DFT results

Compound  Space group  Method  Result
Na2ThP2  #164  r2SCAN+SOC  conventional cell volume 122.7 Å³; number of formula units Z 1; volume per atom 24.55 Å³
CsScP2Se3S4  #5  r2SCAN+rVV10  conventional cell volume 604.3 Å³; number of atoms in the cell 22; volume per atom 27.47 Å³
La8Si5Sb  #82  r2SCAN  conventional cell volume (Z = 2) 833.8 Å³
Ca2CuO3  Immm  vdW-DF-cx  conventional cell volume (12 atoms) 148.8 Å³
TiCo4Zn  #216  r2SCAN  conventional cell volume (24 atoms) 293.3 Å³; volume per atom 12.22 Å³
spinel CdAl2O4  Fd-3m  MACE-MPA-0 (machine-learned potential)  conventional cell volume (Z = 8) 604.4 Å³; volume per atom 10.79 Å³
SrAg2SiTe4  #23  optB88-vdW  conventional cell volume (16 atoms) 505.4 Å³; volume per atom 31.59 Å³
Pb8SSe7  P-6m2  r2SCAN  conventional cell volume 569.5 Å³; number of formula units Z 1; volume per atom 35.59 Å³
MnGe2  #140  CHGNet 0.3.0 (machine-learned potential)  conventional cell volume (Z = 4) 174.0 Å³
Y2Fe8Co9  #191  r2SCAN  conventional cell volume (19 atoms) 249.8 Å³
ZrNbCu2Si4  #99  r2SCAN  conventional cell volume (Z = 1) 117.5 Å³; volume per atom 14.69 Å³
PtCu5  #123  PBEsol  conventional cell volume (6 atoms) 72.04 Å³
BaMoSe4  I41/a  PBEsol  conventional cell volume (24 atoms) 736.8 Å³
Ba2SbH  #129  r2SCAN  conventional cell volume 258.0 Å³; number of formula units Z 2
GeS2  #137  rVV10  conventional cell volume 136.1 Å³; number of formula units Z 2
Rh2UO6  P-31m  r2SCAN+U  conventional cell volume 104.9 Å³; number of atoms in the cell 9; volume per atom 11.66 Å³